{"compound": "Au₄Al with 1/4 of the Al sublattice occupied by In", "method": "r²SCAN", "volume change on forming from the elements [%]": -1.89, "heat of formation [eV/atom]": -0.175, "energy above competing phases [eV/atom]": 0.012}